The (101̄0) facet of trigonal BiGaTeO₆ [P312] was studied in GGA-PBEsol, where its surface formation energy equals 0.9 J/m².

The (210) facet of cubic YbNi₄Cd [F4̄3m] was studied in r2SCAN meta-GGA, where its surface formation energy equals 1.9 J/m².

Within r2SCAN meta-GGA, the (022̄1) facet of rhombohedral NiSi₁₆N₃₁ [R3] is found to have a surface formation energy of 2.0 J/m².

Within r2SCAN meta-GGA, the (100) facet of tetragonal Sc₂RuZn₄ [P4/nmm] (6.7 Å thin film) is found to have a surface formation energy of 1.5 J/m².

The (100) facet of tetragonal Ti₄Nb₄Zn [I4/mmm] (4.7 Å thin film) was studied in r2SCAN meta-GGA, where its surface formation energy equals 2.1 J/m².

Within r2SCAN meta-GGA, the (010) facet of orthorhombic Ca₃TeSeS [Imm2] is found to have a surface formation energy of 0.4 J/m².

The (113) facet of tetragonal BaMnAsF [P4/nmm] was studied in r2SCAN meta-GGA (remark: perhaps lowered by a distortion), where its surface formation energy equals 0.9 J/m².

The (210) facet of cubic NaPd₃S₄ [Pm3̄n] was studied in r2SCAN meta-GGA, where its surface formation energy equals 0.6 J/m².

Within r2SCAN+rVV10, the (011) facet of orthorhombic Ba₂ZnAs₂ [Ibam] (As-terminated, with Ba beneath) is found to have a surface formation energy of 0.7 J/m².

Within r2SCAN meta-GGA, the (110) facet of cubic AlCl₃ [I4₁32] is found to have a surface formation energy of 0.1 J/m².

The (221) facet of cubic Ni₃Si [Pm3̄n] (nonmagnetic calculation) was studied in r2SCAN meta-GGA, where its surface formation energy equals 1.6 J/m².

The (010) facet of orthorhombic Y₂NiSn₆ [Cmmm] (nonmagnetic calculation) was studied in r2SCAN meta-GGA, where its surface formation energy equals 0.9 J/m².

Within r2SCAN meta-GGA, the (102) facet of tetragonal CdIn₂GeN₄ [I4̄2m] is found to have a surface formation energy of 1.6 J/m².

The (001) facet of monoclinic RbSc₂₁Se₃₀ [C2/m] was studied in r2SCAN meta-GGA, where its surface formation energy equals 0.1 J/m².

The (010) facet of monoclinic Sn₅Se₆ [C2/m] was studied in r2SCAN+rVV10, where its surface formation energy equals 0.3 J/m².

The (100) facet of cubic SrPtAs [P2₁3] was studied in r2SCAN+rVV10, where its surface formation energy equals 1.0 J/m².

Within r2SCAN+rVV10, the (011̄5) facet of rhombohedral As₃Se₂ [R3̄m] (remark: perhaps lowered by a distortion) is found to have a surface formation energy of 0.2 J/m².

Within r2SCAN meta-GGA, the (001) facet of tetragonal BaMn₂Ge₂ [I4/mmm] (terminated by half a plane of Ba, with Ge beneath) is found to have a surface formation energy of 0.8 J/m².

The (110) surface of Zr6C2N [P42/mnm] was studied in r2SCAN meta-GGA, where its surface formation energy equals 2.1 J/m².

The (101̄2) facet of trigonal Ba₂CaH₆ [P3̄m1] was studied in r2SCAN+rVV10, where its surface formation energy equals 0.6 J/m².

The (111) facet of orthorhombic RuO₂ [Pbcn] was studied in r2SCAN meta-GGA, where its surface formation energy equals 1.4 J/m².

The (101̄7) facet of rhombohedral KNa₂YBr₆ [R3] was studied in r2SCAN+rVV10, where its surface formation energy equals 0.2 J/m².

Within r2SCAN meta-GGA, the (001) facet of monoclinic AgBi₃S₅ [C2/m] (terminated by half a plane of Ag, with S beneath) is found to have a surface formation energy of 0.3 J/m².

Within r2SCAN meta-GGA, the (111) surface of vysotskite (PdS) [P42/m] (remark: may be polar) is found to have a surface formation energy of 1.0 J/m².